We ran r²SCAN on Mn2Ni2SiAs (space group No. 160) and found that its theoretical density is 6.49 g cm⁻³, its decomposition energy (negative if stable) is 116 meV per atom, its cohesive energy per atom is 4.26 eV per atom and its density of states at the Fermi level is 0.37 per eV per atom.